ZrNiCuSi2 [I-4m2] by PBEsol -> heat of formation -0.75 eV atom⁻¹
orthorhombic GeNdRh [Pnma] by r²SCAN -> heat of formation -0.96 eV atom⁻¹
orthorhombic B2C2Mg [Cmce] by r²SCAN -> heat of formation -0.23 eV atom⁻¹
Sr2ScNbO6 [R-3] by HSE06 -> heat of formation -3.25 eV atom⁻¹
rhombohedral O12P3TiW [R3c] by r²SCAN+U -> heat of formation -2.58 eV atom⁻¹
tetragonal calcium wolframate [I41/a] by r²SCAN+rVV10, corrected for spin-orbit coupling -> heat of formation -2.90 eV atom⁻¹ [experiment: formation enthalpy -381.5 kcal/mol (298 K, hydrogen reduction equilibrium)]
MgHg4S5 [I-4m2] by r²SCAN -> heat of formation -0.51 eV atom⁻¹
trigonal F8K3LiZn2 [P-3m1] by r²SCAN -> heat of formation -2.81 eV atom⁻¹
HfCu2Ga2 [P4/nmm] by r²SCAN -> heat of formation -0.26 eV atom⁻¹
tetragonal AgIn8Sr2 [P4/mmm] by r²SCAN -> heat of formation -0.31 eV atom⁻¹
orthorhombic CuNiRhZr [Pmmm] by MACE-MPA-0 (machine-learned potential) -> heat of formation -0.49 eV atom⁻¹
monoclinic Br8CeCsK2 [P2/m] by r²SCAN+rVV10 -> heat of formation -1.77 eV atom⁻¹
monoclinic O3RhY [C2/c] by r²SCAN -> heat of formation -2.36 eV atom⁻¹
Y3RuGa3Ge2 [P-62m] by r²SCAN -> heat of formation -0.81 eV atom⁻¹
monoclinic Co2FeTa2V [C2/m] by r²SCAN -> heat of formation -0.11 eV atom⁻¹
rhombohedral Br6Li2PTl [R-3] by PBEsol -> heat of formation -1.02 eV atom⁻¹
LaZnFe2O6 [Pm] by r²SCAN+U -> heat of formation -2.07 eV atom⁻¹
monoclinic Bi2IrMg8 [C2/m] by r²SCAN -> heat of formation -0.20 eV atom⁻¹
tetragonal Hf5Mn4Rh [P4/mmm] by r²SCAN -> heat of formation -0.22 eV atom⁻¹
Sn2P [Cmcm] by r²SCAN -> heat of formation 0.07 eV atom⁻¹
rhombohedral Ga4Ir2Sc [R-3m] by r²SCAN -> heat of formation -0.68 eV atom⁻¹
triclinic C17H13F5N2O2 [P-1] by r²SCAN+rVV10 -> heat of formation -0.40 eV atom⁻¹
tetragonal B4Os3RhSr [I-4] by r²SCAN -> heat of formation -0.22 eV atom⁻¹
Sn4AsIBr4 [Cm] by HSE06 -> heat of formation -0.57 eV atom⁻¹